According to r2SCAN meta-GGA, chondrodite (F$_2$Mg$_5$O$_8$Si$_2$) (temp. 600 K) has a frequency below which heat is carried in 100 nm grains (50%) of 113 cm-1 and a frequency below which heat is carried in 100 nm grains (90%) of 278 cm-1.
According to r2SCAN meta-GGA, BiGdO$_4$ (P2$_1$/c) (temp. 600 K) has a frequency below which heat is carried in 100 nm grains (50%) of 59 cm-1 and a frequency below which heat is carried in 100 nm grains (90%) of 274 cm-1.
According to r2SCAN meta-GGA, Eu$_5$O$_{12}$Ru$_2$ (C2/m) (temp. 600 K) has a frequency below which heat is carried in 100 nm grains (50%) of 72 cm-1 and a frequency below which heat is carried in 100 nm grains (90%) of 289 cm-1.
According to r²SCAN+rVV10, strontium arsenide (P$\bar{3}$m1) (temp. 300 K) has a frequency below which heat is carried in 100 nm grains (50%) of 54 cm-1 and a frequency below which heat is carried in 100 nm grains (90%) of 136 cm-1.
At the r²SCAN+U level, mullite-type BiMn$_2$O$_5$ (temp. 300 K) shows a frequency below which heat is carried in 100 nm grains (50%) of 73 cm-1 and a frequency below which heat is carried in 100 nm grains (90%) of 322 cm-1.
According to r2SCAN meta-GGA, AuF$_6$Sr$_2$ (Cmce) (temp. 300 K) has a frequency below which heat is carried in 100 nm grains (50%) of 52 cm-1 and a frequency below which heat is carried in 100 nm grains (90%) of 201 cm-1.
According to r2SCAN meta-GGA, Be$_2$S$_3$Zn (Fdd2) (temp. 300 K) has a frequency below which heat is carried in 100 nm grains (50%) of 83 cm-1 and a frequency below which heat is carried in 100 nm grains (90%) of 238 cm-1.
At the r2SCAN meta-GGA level, CrO$_6$PdSn (P4$_2$nm) (temp. 600 K) shows a frequency below which heat is carried in 100 nm grains (50%) of 106 cm-1 and a frequency below which heat is carried in 100 nm grains (90%) of 241 cm-1.
At the r2SCAN meta-GGA level, AgTiF6 (P-1) (at 300 K) shows a frequency below which heat is carried in 100 nm grains (50%) of 53 cm-1 and a frequency below which heat is carried in 100 nm grains (90%) of 436 cm-1.
At the r²SCAN+rVV10 level, antifluorite potassium selenide (temp. 300 K) shows a frequency below which heat is carried in 100 nm grains (50%) of 62 cm-1 and a frequency below which heat is carried in 100 nm grains (90%) of 114 cm-1.
At the r2SCAN meta-GGA level, CuF$_2$MoO$_3$ (P2$_1$/m) (temp. 300 K) shows a frequency below which heat is carried in 100 nm grains (50%) of 103 cm-1 and a frequency below which heat is carried in 100 nm grains (90%) of 612 cm-1.
At the r2SCAN meta-GGA level, GeSe$_4$Zn$_2$ (I$\bar{4}$2m) (temp. 600 K) shows a frequency below which heat is carried in 100 nm grains (50%) of 45 cm-1 and a frequency below which heat is carried in 100 nm grains (90%) of 84 cm-1.
At the r2SCAN meta-GGA level, Co$_2$PtS$_4$ (Fd$\bar{3}$m) (temp. 600 K) shows a frequency below which heat is carried in 100 nm grains (50%) of 67 cm-1 and a frequency below which heat is carried in 100 nm grains (90%) of 214 cm-1.
According to r2SCAN meta-GGA, Mg2ZnF6 (Pnnm) (at 600 K) has a frequency below which heat is carried in 100 nm grains (50%) of 80 cm-1 and a frequency below which heat is carried in 100 nm grains (90%) of 255 cm-1.
According to r2SCAN meta-GGA, Gd2CF2 (P-3m1) (at 600 K) has a frequency below which heat is carried in 100 nm grains (50%) of 83 cm-1 and a frequency below which heat is carried in 100 nm grains (90%) of 318 cm-1.
According to r2SCAN meta-GGA, AlBO$_4$Pb (Pnma) (temp. 300 K) has a frequency below which heat is carried in 100 nm grains (50%) of 63 cm-1 and a frequency below which heat is carried in 100 nm grains (90%) of 355 cm-1.
At the r2SCAN meta-GGA level, YAlTeO6 (P-31c) (at 300 K) shows a frequency below which heat is carried in 100 nm grains (50%) of 103 cm-1 and a frequency below which heat is carried in 100 nm grains (90%) of 260 cm-1.
According to r2SCAN meta-GGA, AsCeMnO (P4/nmm) (temp. 300 K) has a frequency below which heat is carried in 100 nm grains (50%) of 79 cm-1 and a frequency below which heat is carried in 100 nm grains (90%) of 309 cm-1.
According to r2SCAN meta-GGA, Nd3Si2O8Cl (Pnma) (at 600 K) has a frequency below which heat is carried in 100 nm grains (50%) of 65 cm-1 and a frequency below which heat is carried in 100 nm grains (90%) of 268 cm-1.
At the r2SCAN meta-GGA level, KMgP (P4/nmm) (temp. 600 K) shows a frequency below which heat is carried in 100 nm grains (50%) of 83 cm-1 and a frequency below which heat is carried in 100 nm grains (90%) of 232 cm-1.
At the r2SCAN meta-GGA level, AsLa$_3$O$_3$ (C2/m) (temp. 600 K) shows a frequency below which heat is carried in 100 nm grains (50%) of 61 cm-1 and a frequency below which heat is carried in 100 nm grains (90%) of 170 cm-1.
According to r2SCAN meta-GGA, β-lithium orthovanadate (temp. 600 K) has a frequency below which heat is carried in 100 nm grains (50%) of 107 cm-1 and a frequency below which heat is carried in 100 nm grains (90%) of 258 cm-1.
At the r2SCAN meta-GGA level, 18H-silicon carbide (P3m1) (temp. 600 K) shows a frequency below which heat is carried in 100 nm grains (50%) of 290 cm-1 and a frequency below which heat is carried in 100 nm grains (90%) of 471 cm-1.
At the r2SCAN meta-GGA level, Cu2HgSiTeS3 (Cm) (at 300 K) shows a frequency below which heat is carried in 100 nm grains (50%) of 43 cm-1 and a frequency below which heat is carried in 100 nm grains (90%) of 89 cm-1.
According to r2SCAN meta-GGA, GeO$_9$Rb$_2$Si$_3$ (P6$_3$/m) (temp. 600 K) has a frequency below which heat is carried in 100 nm grains (50%) of 82 cm-1 and a frequency below which heat is carried in 100 nm grains (90%) of 412 cm-1.
At the r²SCAN+rVV10 level, InPS$_3$Se (P1) (temp. 600 K) shows a frequency below which heat is carried in 100 nm grains (50%) of 38 cm-1 and a frequency below which heat is carried in 100 nm grains (90%) of 62 cm-1.
According to r²SCAN+U, FeO$_6$SbV (P4$_2$nm) (temp. 600 K) has a frequency below which heat is carried in 100 nm grains (50%) of 113 cm-1 and a frequency below which heat is carried in 100 nm grains (90%) of 296 cm-1.
At the r²SCAN+U level, Ca$_2$MnO$_6$Rh (P2$_1$/m) (temp. 600 K) shows a frequency below which heat is carried in 100 nm grains (50%) of 96 cm-1 and a frequency below which heat is carried in 100 nm grains (90%) of 256 cm-1.
At the r2SCAN meta-GGA level, tantalum dioxide (I4$_1$/a) (temp. 600 K) shows a frequency below which heat is carried in 100 nm grains (50%) of 78 cm-1 and a frequency below which heat is carried in 100 nm grains (90%) of 252 cm-1.
At the r²SCAN+U level, Mn3WO6 (R3) (at 300 K) shows a frequency below which heat is carried in 100 nm grains (50%) of 64 cm-1 and a frequency below which heat is carried in 100 nm grains (90%) of 182 cm-1.
According to r2SCAN meta-GGA, Na3Ca2TaO6 (Fddd) (at 300 K) has a frequency below which heat is carried in 100 nm grains (50%) of 78 cm-1 and a frequency below which heat is carried in 100 nm grains (90%) of 236 cm-1.
According to r²SCAN+U, As$_2$Co$_7$O$_{12}$ (Imma) (temp. 300 K) has a frequency below which heat is carried in 100 nm grains (50%) of 80 cm-1 and a frequency below which heat is carried in 100 nm grains (90%) of 164 cm-1.